Task: estimate the r2SCAN meta-GGA result for a Ge_La center in hexagonal La2O3 in P-3m1.
Answer: trap level Et − Ev (+/-) 2.64 eV and trap level Et − Ev (-/3-) 3.80 eV

Task: estimate the r2SCAN+U result for clinopyroxene NaCrGe2O6.
Answer: electron occupation of the 2p subshell per oxygen atom 5.1 and normalized first moment of the occupied O 2p projected density of states about the VBM -3.24 eV

Task: estimate the HSE06 hybrid DFT result for the (010) face of CdGaNO in Pca21 (13.8 Å slab).
Answer: surface electron affinity (EA) 3.59 eV

Task: estimate the r2SCAN meta-GGA result for SrAg3Ge in P4/nmm.
Answer: worst-axis resistivity scaling figure of merit ρ0 × λ 25.5 ×10⁻¹⁶ Ω m²

Q: What does r2SCAN meta-GGA give for Ta5W4Cr in P4/mmm?
A: The heat of formation is -0.05 eV/atom.

Q: What does r2SCAN+rVV10 give for CaZn(TeO3)2 in C2/c?
A: The maximum phonon frequency is 815 cm-1, the highest long-wavelength LO phonon frequency ωLO is 812 cm-1, the phonon band center is 322 cm-1, the Debye temp. (from avg. phonon frequency) is 619 K, the width of the largest phonon bandgap is 212 cm-1 and the energy of zero-point lattice vibrations is 60.0 meV atom⁻¹.

Task: estimate the r2SCAN meta-GGA result for AuTi4N3 in P63/mmc.
Answer: worst-axis resistivity scaling figure of merit ρ0 × λ 24.6 ×10⁻¹⁶ Ω m²

Task: estimate the PBE0 result for the Ca_Al-Li_Al complex in 2H-AlN (remark: the host may rearrange around Ca_Al–Li_Al(+2)).
Answer: pairing energy (positive if bound) for (Ca_Al-Li_Al)^•• from Ca_Al^• + Li_Al^• 0.93 eV